Simulation summary

Within r²SCAN+U, a randomly mixed alloy of LuNi0.5Rh0.5O3 [Pnma, orthorhombic] is found to have an average magnitude of the local Rh spin moment (atomic spheres) of 0.29 μ_B and an average magnitude of the local Ni spin moment (atomic spheres) of 1.48 μ_B.